First-principles data

When a complex of a vacant In site and a F atom occupying an O lattice site (Va_In–F_O) in bixbyite indium oxide is calculated with r²SCAN (remark: the host may rearrange around F_O–v_In(+1)), the (+/2-) charge transition level above the VBM is 1.02 eV.